Simulation summary

formula	symmetry	method	result
TaAu	Cmmm	OFR2	unit cell volume 68.24 Å³; number of formula units Z 2
UZnGa	P63/mmc	TM	volume of the unit cell 106.2 Å³; number of formula units Z 2
Sr2Cu	Fm-3m	TM	unit cell volume (Z = 4) 426.4 Å³
Ba2TlSbO6	I4/m	HSE06 hybrid DFT	unit cell volume (Z = 2) 295.4 Å³
CaPd4Ag2	I4/mmm	r2SCAN meta-GGA	cell volume V (14 atoms) 247.8 Å³
BaV2CoO8	P-3	r2SCAN meta-GGA	volume of the unit cell (Z = 1) 177.7 Å³
HfZrS4	P2/m	PET-MAD-S 1.6+D3(BJ) (machine-learned potential)	unit cell volume 135.3 Å³; number of formula units Z 1; volume per atom 22.55 Å³
cubic diamond (C)	-	r2SCAN meta-GGA	conventional cell volume 45.04 Å³; number of atoms in the cell 8